Calculated properties

film of CdGeAs2(101) [I-42d] on CdSnP2(101) [I-42d], coincidence cell 2
functional: HSE06
remark: not checked against measurements
barrier height for holes going from CdGeAs2 to CdSnP2: 0.41 eV
barrier height for electrons going from CdSnP2 to CdGeAs2: -0.34 eV

film of GeO2(10-10) [P3_121] on HfO2(011) [Pbca]
functional: r2SCAN+rVV10 with HSE06 band edges
barrier height for holes going from GeO2 to HfO2: -0.64 eV
barrier height for electrons going from HfO2 to GeO2: -1.22 eV